Computed values

PBEsol predicts that In5AlN5P (space group P3m1) has a unit cell volume (12 atoms) of 191.8 Å³.

PBEsol gives uranium dibismuthide (space group P4/nmm, No. 129) (remark: not the ground state) a unit cell volume (Z = 2) of 171.1 Å³.

r2SCAN predicts that magnesium gallium selenide (space group P4̄2m, No. 111) has a unit cell volume of 177.5 Å³, a number of formula units Z of 1 and a volume per atom of 25.36 Å³.

PET-MAD-S 1.6 (machine-learned potential) gives niobium monocarbide (space group P6̄m2, No. 187) a unit cell volume of 23.32 Å³ and a number of formula units Z of 1.

PBEsol gives Cs₄Sb₃Br₃ (space group Cm, No. 8) a unit cell volume (20 atoms) of 894.7 Å³ and a volume per atom of 44.74 Å³.

r2SCAN+rVV10 gives LiTlPbCl6 (space group P-31c) a unit cell volume (Z = 2) of 467.5 Å³.

r2SCAN predicts that Sr2Al2SnSi (space group Pmm2) has a unit cell volume of 162.4 Å³ and a number of formula units Z of 1.

r2SCAN predicts that InAlO₃ (space group P6₃/mmc, No. 194) has a unit cell volume (Z = 2) of 108.7 Å³.

MACE-MPA-0 (machine-learned potential) predicts that zinc zirconate (space group Pnma, No. 62) has a unit cell volume of 238.2 Å³ and a number of formula units Z of 4.

r2SCAN+U predicts that TiGeF₆ (space group Fm3̄m, No. 225) has a unit cell volume (32 atoms) of 551.4 Å³.

PET-OMat-S (machine-learned potential) predicts that SnMg5Se4Te2 (space group P3m1) has a unit cell volume (Z = 1) of 373.7 Å³.

PET-OMAD-S (machine-learned potential) gives half-Heusler ZrPdSn a unit cell volume (Z = 4) of 250.7 Å³ and a volume per atom of 20.89 Å³.

rMS-RPBEl predicts that Li₂CdSiSe₄ (space group I4̄2m, No. 121) has a unit cell volume of 398.8 Å³ and a number of atoms in the cell of 16.

optB86b-vdW predicts that Li₃Te (space group Pm3̄m, No. 221) has a unit cell volume (4 atoms) of 73.27 Å³.

SevenNet-l3i5 (machine-learned potential) gives Co4Pd (space group Cmcm) a unit cell volume (Z = 4) of 241.6 Å³ and a volume per atom of 12.08 Å³.

r2SCAN+U predicts that BFO (space group P4mm, No. 99) has a unit cell volume of 66.30 Å³ and a number of atoms in the cell of 5.

PBE+D3(BJ) gives ordered Cd₀.₂₅Hg₀.₇₅Br₂ (space group P4̄2m, No. 111) a unit cell volume of 398.4 Å³, a number of atoms in the cell of 12 and a volume per atom of 33.20 Å³.

LDA gives dimolybdenum nitride (space group R3̄m, No. 166) a unit cell volume (hexagonal axes) of 104.5 Å³ and a number of formula units Z of 3.

GFN1-xTB (tight binding) gives GaAl5P6 (space group P-4m2) a unit cell volume of 259.3 Å³ and a number of formula units Z of 1.

PBEsol gives MgHfO2 (space group P63/mmc) a unit cell volume (8 atoms) of 83.92 Å³.

PET-MAD-S 1.6 (machine-learned potential) gives SbGa3AlP5 (space group R3m) a unit cell volume (hexagonal axes) of 663.5 Å³ and a number of formula units Z of 3.

PBEsol gives hcp Fe (space group P63/mmc) a unit cell volume of 19.58 Å³ and a number of atoms in the cell of 2.

r2SCAN gives La4PdO8 (space group Cmmm) a unit cell volume (26 atoms) of 372.8 Å³.

PET-MAD-S 1.6 (machine-learned potential) predicts that sodium tetrafluoroaurate (space group I4/mcm, No. 140) has a unit cell volume (24 atoms) of 329.1 Å³.